Computed values

[PBEsol+SOC] PtIrCu2 (space group Fm-3m), on the lattice of PtAgCu2 (remark: doubtful): mean density of states in a window of roughly ±0.2 eV centred on E_F = 1.583 states/eV per atom, largest on-site spin moment = 0.068 Bohr magnetons, maximum magnitude of the site-projected orbital moment = 0.022 Bohr magnetons
[DFT-r2SCAN] FeNi2Pt (space group Cmcm): ΔE_f = -0.22 eV per atom